We ran DFT (r2SCAN) on Sr₂CdPuO₆ (P2₁/c, #14) and found that its cell volume V is 295.0 Å³, its number of atoms in the cell is 20 and its volume per atom is 14.75 Å³.
We ran DFT (r2SCAN) on Y3TaPd12 (P4/mmm) and found that its volume of the conventional unit cell (16 atoms) is 266.4 Å³ and its volume per atom is 16.65 Å³.
When B6Sb (R-3m) is calculated with PBEsol+D3(BJ), the cell volume V (hexagonal axes, 42 atoms) is 419.4 Å³.
We ran optB86b-vdW on Tl₃In₂F₇ (P1, #1) and found that its unit cell volume (12 atoms) is 236.3 Å³ and its volume per atom is 19.69 Å³.
When TaNbBiO₇F (Amm2, #38) is calculated with SevenNet-l3i5 (machine-learned potential), the cell volume is 290.3 Å³ and the number of atoms in the cell is 22.
We ran DFT (r2SCAN) on KIO2F2 (P-4) and found that its unit-cell volume (24 atoms) is 429.4 Å³.
We ran r²SCAN+D4 on SbBiSeTe₂ (R3m, #160) and found that its unit cell volume (hexagonal axes, 15 atoms) is 483.2 Å³.
When Lu₂RhNi₃ (R3̄m, #166) is calculated with r²SCAN+rVV10, the unit cell volume (hexagonal axes) is 266.8 Å³ and the number of atoms in the cell is 18.